DFT results

We ran PET-OMat-S+D3(BJ) (machine-learned potential) on GeSi3O8 [C2] and found that its unit cell volume (24 atoms) is 335.6 Å³ and its volume per atom is 13.98 Å³.
We ran r2SCAN+U on YAgCr2O8 [I-4] and found that its unit cell volume is 288.0 Å³, its number of atoms in the cell is 24 and its volume per atom is 12.00 Å³.